Simulation summary

MgCu₂Zn₆ (Immm) was studied in DFT-r2SCAN, where its calculated band-gap energy equals 0.00 eV.